Calculated properties

Task: estimate the r²SCAN result for Mg₄TaN₄ (P-1).
Answer: magnetic moment 0.00 μB/formula unit

Task: estimate the r²SCAN result for full-Heusler Ru₂VGe.
Answer: magnetic moment 1.0 μB/formula unit